r²SCAN with HSE06 band edges predicts that a vacant O site in Ba5SrO6 (#12) (Wyckoff 8j, (x, y, z) = (0.24, 0.34, 0.74), defect E_f minimized over growth conditions) (remark: further charges may be stable) has a defect formation enthalpy with the Fermi energy at midgap of -1.63 eV.
r²SCAN gives Mg2PaN3 (#71) a number of 6d electrons per protactinium atom in filled states of 2.1, a centre of gravity of the occupied Pa 6d states with respect to the top of the valence band of -3.46 eV, a number of 5f electrons per protactinium atom in filled states of 1.7, a centre of gravity of the occupied Pa 5f states with respect to the top of the valence band of -1.88 eV, a number of 2p electrons per nitrogen atom in filled states of 4.3 and a centre of gravity of the occupied N 2p states with respect to the top of the valence band of -2.34 eV.